Calculated properties

According to DFT (r2SCAN), orthorhombic CsOsWO₆ (Imma, no. 74) has a mean atomic spin moment of osmium including its induced spin density of 2.6 μ_B. At the DFT (r2SCAN) level, (O2)Zn2F5 (Cmmm) shows a perceptual lightness L* of 27, a CIELAB a* of 27, a CIELAB b* of -4 and a CIELAB chroma C* of 27. According to DFT (r2SCAN), monoclinic Ag₃InF₇ (Cm, no. 8) has an elastic tensor component C44 of 9.1 GPa, an elastic tensor component C55 of 18.3 GPa, an elastic tensor component C66 of 23.2 GPa, an elastic tensor component C15 of -15.5 GPa, an elastic tensor component C25 of -3.5 GPa and an elastic tensor component C35 of -17.4 GPa. At the DFT (r2SCAN) level, BaMgAu2Ga2 (P-3m1) shows a spectral width of the hyperbolic regime of 0.61 eV and an average interband dielectric loss factor ε″ over the 800–2500 nm band of 18. According to r²SCAN+rVV10, a monoclinic HgZn₂Se₃(010) slab (Cc, no. 9) (terminated by HgZnSe over Se) has an isotropic part of the surface stress tensor (positive for tension) of 0.2 N/m. At the DFT (PBEsol) level, arsenic replacing molybdenum (As_Mo) in orthorhombic MoP₂ (molybdenum diphosphide) (Cmc2₁, no. 36) (12.5% As) shows a D(E) averaged from about 0.4 eV below to about 0.4 eV above EF of 0.217 states/eV per atom. At the DFT (PBEsol) level, orthorhombic CaMgCu₄O₆ (Pmm2, no. 25) shows an E_f of -1.4 eV per atom. At the DFT (PBEsol) level, KSr2O6I (R-3) shows an E_f of -1.9 eV per atom. According to r²SCAN+rVV10, monoclinic Cu₂GeSe₃(010) grown on cubic HgF₂(110) has an interfacial work of separation of 1.44 J/m² and a shortest film–substrate distance of 1.81 Å. At the DFT (PBEsol) level, rhombohedral Mg₂HgZn₂Te₅ (R3m, no. 160) shows a lowest optical phonon frequency at Γ (imaginary shown as negative) of 16.77 1/cm. At the r²SCAN with HSE06 band edges level, interstitial palladium (Pdᵢ) in zinc-blende GeSi (F4̄3m, no. 216) (in the growth that favours it most) (remark: further charges may be stable) shows a defect formation energy E^f for a mid-gap Fermi level of 1.98 eV. According to DFT (r2SCAN), a Sr/BeTe(001) stack has an interfacial energy σ of -2.33 J/m².